NbCoP₂ [#194], element: Co, at: M
functional: PET-OMAD, harmonic (on a structure that the potential relaxed and DFT didn't)
edge ratio ν_high/ν_low of the lowest-lying vibrational band gap predicted by an ML potential (1 for a gapless spectrum): 1.13
zero-point energy from a machine-learned potential: 48.0 meV/atom
MLIP vibrational entropy S_vib at 298 K: 92.4 J/(mol K)
harmonic heat capacity at 298 K by a learned potential: 86.8 J/(mol K)
ML-potential lowest phonon wavenumber at q = M (negative for an imaginary mode): 123 cm^-1
average vibrational frequency of Co from a machine-learning potential: 215 cm^-1

Sr2Si [Fm-3m], element: Sr
functional: a learned potential, harmonic, on a structure that the potential relaxed and DFT didn't
edge ratio ν_high/ν_low of the lowest-lying vibrational band gap predicted by an ML potential (1 for a gapless spectrum): 1.15
zero-point energy from a machine-learned potential: 23.9 meV/atom
MLIP vibrational entropy S_vib at 298 K: 120.3 J/(mol K)
average vibrational frequency of Sr from a machine-learning potential: 97 cm^-1
one-dimensional root-mean-square displacement of strontium at 298 K (MLIP): 0.119 Å

PtCuBe₄ [#160]
functional: PET-MAD, harmonic (on a structure that the potential relaxed and DFT didn't)
edge ratio ν_high/ν_low of the lowest-lying vibrational band gap predicted by an ML potential (1 for a gapless spectrum): 1.16
zero-point energy from a machine-learned potential: 63.2 meV/atom
MLIP vibrational entropy S_vib at 298 K: 123.0 J/(mol K)
harmonic heat capacity at 298 K by a learned potential: 117.0 J/(mol K)

NaTi₂O₂ [#166], element: Ti
functional: PET-MAD, harmonic (on a structure that the potential relaxed and DFT didn't)
edge ratio ν_high/ν_low of the lowest-lying vibrational band gap predicted by an ML potential (1 for a gapless spectrum): 1
zero-point energy from a machine-learned potential: 57.5 meV/atom
MLIP vibrational entropy S_vib at 298 K: 96.0 J/(mol K)
harmonic heat capacity at 298 K by a learned potential: 102.5 J/(mol K)
average vibrational frequency of Ti from a machine-learning potential: 250 cm^-1
one-dimensional root-mean-square displacement of titanium at 298 K (MLIP): 0.064 Å

Th₃Ir₃Pd₂ [#63]
functional: PET-MAD, harmonic (on a structure that the potential relaxed and DFT didn't)
edge ratio ν_high/ν_low of the lowest-lying vibrational band gap predicted by an ML potential (1 for a gapless spectrum): 1
zero-point energy from a machine-learned potential: 18.6 meV/atom
MLIP vibrational entropy S_vib at 298 K: 361.6 J/(mol K)
harmonic heat capacity at 298 K by a learned potential: 195.2 J/(mol K)

Y₃CuGeSe₇ [#173]
functional: a learned potential, harmonic, on a structure that the potential relaxed and DFT didn't
edge ratio ν_high/ν_low of the lowest-lying vibrational band gap predicted by an ML potential (1 for a gapless spectrum): 1.15
zero-point energy from a machine-learned potential: 28.2 meV/atom
MLIP vibrational entropy S_vib at 298 K: 432 J/(mol K)

K₂Al₂As₂O₇ [#164]
functional: a learned potential, harmonic, on a structure that the potential relaxed and DFT didn't
edge ratio ν_high/ν_low of the lowest-lying vibrational band gap predicted by an ML potential (1 for a gapless spectrum): 1.09
zero-point energy from a machine-learned potential: 71.4 meV/atom
MLIP vibrational entropy S_vib at 298 K: 276 J/(mol K)

Er₃Ni₂Al₂Si₂ [#38]
functional: a learned potential, harmonic, on a structure that the potential relaxed and DFT didn't
edge ratio ν_high/ν_low of the lowest-lying vibrational band gap predicted by an ML potential (1 for a gapless spectrum): 1.09
zero-point energy from a machine-learned potential: 36.2 meV/atom
MLIP vibrational entropy S_vib at 298 K: 274.5 J/(mol K)

La2Ge2Br [I41/amd]
functional: PET-MAD, harmonic (on a structure that the potential relaxed and DFT didn't)
edge ratio ν_high/ν_low of the lowest-lying vibrational band gap predicted by an ML potential (1 for a gapless spectrum): 1
zero-point energy from a machine-learned potential: 20.9 meV/atom
MLIP vibrational entropy S_vib at 298 K: 210.5 J/(mol K)
harmonic heat capacity at 298 K by a learned potential: 121.5 J/(mol K)

CoRuSb₂ [#14], element: Sb
functional: a learned potential, harmonic, on a structure that the potential relaxed and DFT didn't
edge ratio ν_high/ν_low of the lowest-lying vibrational band gap predicted by an ML potential (1 for a gapless spectrum): 1
zero-point energy from a machine-learned potential: 31.7 meV/atom
MLIP vibrational entropy S_vib at 298 K: 129.2 J/(mol K)
average vibrational frequency of Sb from a machine-learning potential: 155 cm^-1
one-dimensional root-mean-square displacement of antimony at 298 K (MLIP): 0.066 Å

Ta3Ir3Sb4 [I-43d], element: Sb
functional: a learned potential, harmonic, on a structure that the potential relaxed and DFT didn't
edge ratio ν_high/ν_low of the lowest-lying vibrational band gap predicted by an ML potential (1 for a gapless spectrum): 1
zero-point energy from a machine-learned potential: 25.0 meV/atom
MLIP vibrational entropy S_vib at 298 K: 390 J/(mol K)
average vibrational frequency of Sb from a machine-learning potential: 158 cm^-1
one-dimensional root-mean-square displacement of antimony at 298 K (MLIP): 0.076 Å

KCd₄P₃ [#63]
functional: PET-MAD, harmonic (on a structure that the potential relaxed and DFT didn't)
edge ratio ν_high/ν_low of the lowest-lying vibrational band gap predicted by an ML potential (1 for a gapless spectrum): 1.06
zero-point energy from a machine-learned potential: 25.5 meV/atom
MLIP vibrational entropy S_vib at 298 K: 328.8 J/(mol K)
harmonic heat capacity at 298 K by a learned potential: 190.4 J/(mol K)

B1 AgBr, element: Ag
functional: a learned potential, harmonic, on a structure that the potential relaxed and DFT didn't
edge ratio ν_high/ν_low of the lowest-lying vibrational band gap predicted by an ML potential (1 for a gapless spectrum): 1
zero-point energy from a machine-learned potential: 15.0 meV/atom
MLIP vibrational entropy S_vib at 298 K: 102.6 J/(mol K)
average vibrational frequency of Ag from a machine-learning potential: 67 cm^-1
one-dimensional root-mean-square displacement of silver at 298 K (MLIP): 0.167 Å
lab value: standard entropy 107 J/(mol K) (cubic, 298 K)

ZrV₂H₃ [#166], element: H
functional: a learned potential, harmonic, on a structure that the potential relaxed and DFT didn't
edge ratio ν_high/ν_low of the lowest-lying vibrational band gap predicted by an ML potential (1 for a gapless spectrum): 3.4
zero-point energy from a machine-learned potential: 146.1 meV/atom
MLIP vibrational entropy S_vib at 298 K: 88.2 J/(mol K)
average vibrational frequency of H from a machine-learning potential: 1364 cm^-1
one-dimensional root-mean-square displacement of hydrogen at 298 K (MLIP): 0.127 Å

LiAgAl₂S₄ [#7]
functional: PET-MAD, harmonic (on a structure that the potential relaxed and DFT didn't)
edge ratio ν_high/ν_low of the lowest-lying vibrational band gap predicted by an ML potential (1 for a gapless spectrum): 1.14
zero-point energy from a machine-learned potential: 47.4 meV/atom
MLIP vibrational entropy S_vib at 298 K: 216.0 J/(mol K)
harmonic heat capacity at 298 K by a learned potential: 172.0 J/(mol K)

Li2CaSnS4 [I-42m]
functional: a learned potential, harmonic, on a structure that the potential relaxed and DFT didn't
edge ratio ν_high/ν_low of the lowest-lying vibrational band gap predicted by an ML potential (1 for a gapless spectrum): 1.3
zero-point energy from a machine-learned potential: 43.2 meV/atom
MLIP vibrational entropy S_vib at 298 K: 226.4 J/(mol K)